- orthorhombic YScInN3 in Imm2, #44: DFT-LDA volume of the unit cell (Z = 2) 149.1 Å³